Computed values

With PET-OMat-S (machine-learned potential), we obtain for Al4AsP3 [#215] a cell volume V of 172.0 Å³ and a number of formula units Z of 1.

Calculations on Be4H7Cl [Pmn21] with DFT (r2SCAN) yield a unit cell volume of 233.5 Å³, a number of atoms in the cell of 24 and a volume per atom of 9.730 Å³.